At the DFT (r2SCAN) level, MnRuCoAl (F-43m) (remark: other calculations of this phase find no net moment) shows a total magnetic moment per formula unit of 3.09 μB. At the r2SCAN+U level, FeCrO₃ (C2/m) shows a magnetic moment per formula unit of 0.00 μB. At the DFT (r2SCAN) level, V₂BeC₂ (P-3m1) shows a total magnetic moment of 0.00 μB per formula unit. At the DFT (r2SCAN) level, CdZn₂TeIBr₃ (Imm2) shows a total magnetic moment per formula unit of 0.00 μB. According to BEEF-vdW, AuCu3-type LaPd₃ has a magnetic moment per formula unit of 0.00 μB. At the PBE+U level, Rb₂LiCr₃F₁₂ (R-3m) (remark: another spin order may be lower) shows a net moment per formula unit of 9.0 μB. At the DFT (r2SCAN) level, Ti₂TcNi (Fm-3m) shows a magnetic moment per formula unit of 0.00 μB. At the DFT (r2SCAN) level, scheelite-type SrMoO₄ shows a net magnetic moment of 0.00 μB per formula unit. According to DFT (r2SCAN), BaCdAs (C2/m) has a total magnetic moment of 0.00 μB per formula unit. According to DFT (PBEsol), FeNbS₂Se₂ (P-6m2) (remark: another spin order may be lower) has a total spin moment per formula unit of 1.64 μB. According to DFT (r2SCAN), Ti₄N₅ (C2/m) has a magnetic moment of 0.00 μB/formula unit. At the DFT (r2SCAN) level, Pt₃Au (R-3m) shows a net moment per formula unit of 0.00 μB. According to r2SCAN+rVV10, NaTaN₂ (R-3m) has a total spin moment of 0.00 μB per formula unit. At the DFT (r2SCAN) level, Ti₂Co₁₁ (R-3m) shows a total spin moment per formula unit of 16.22 μB. According to r2SCAN+rVV10, MgPdF6 (R-3) has a total magnetic moment of 0.00 μB/formula unit. According to DFT (r2SCAN), Rb₂Nb₃Cl₉ (C2/m) has a total spin moment per formula unit of 0.00 μB. According to DFT (r2SCAN), Ta₂VFe₂Co (C2/m) (remark: doubtful; another spin order may be lower) has a magnetic moment of 5.09 μB/formula unit. According to r2SCANh, InGa28Al3O48 (P1) has a net moment per formula unit of 0.00 μB. At the DFT (r2SCAN) level, RbPt₄Sb₂ (Cmmm) shows a net magnetic moment of 0.00 μB/formula unit. According to r2SCAN+U+rVV10, ZnMnCl₄ (I-4) (remark: the magnetic order is undecided) has a net moment per formula unit of 0.00 μB. At the DFT (r2SCAN) level, In₆S₇ (P2₁/m) shows a magnetic moment of 0.00 μB per formula unit. At the hybrid DFT (HSE06) level, V₆O₁₃ (C2/m) (remark: the magnetic order is undecided) shows a net magnetic moment of 4.00 μB per formula unit. According to r2SCAN+rVV10, Bi2Se3 (C2/m) has a total spin moment of 0.00 μB/formula unit. According to r2SCAN+D4, Si₂Se₃Cl₂ (Imm2) has a magnetic moment of 0.00 μB per formula unit.